Simulation summary

When C11b Hf2Cu is calculated with r2SCAN, the width of the hyperbolic range of photon energy is 0.00 eV, the chroma C* is 2, the lightness L* is 77, the redness a* is -1, the yellowness b* is -2 and the least plasma energy over polarisations is 3.08 eV.
We ran r2SCAN on Hf2PdPtAlSb (space group R3m, #160) and found that its formation energy is -0.97 eV per atom.
When 4H-ZnS (space group P63mc) is calculated with r2SCAN, the band gap's slope at 300 K is -0.53 meV/K, the band gap's zero point shift is -129 meV, the band gap's shift at 300 K is -233 meV, the band gap's change from 0 to 300 K is -104 meV and the mean electronic permittivity is 5.40. In the lab, ZnS (phase not stated) shows an electronic permittivity of 5.14 (298 K).
We ran r2SCAN on SrSbF5 (space group Pbcm, #57) and found that its electronic permittivity is 2.50, its ionic permittivity is 6.35, its refractive index is 1.58, its birefringence is 0.043, its reflectance below the gap is 0.051 and its electronic polarisability is 8.62 Å³ per formula unit.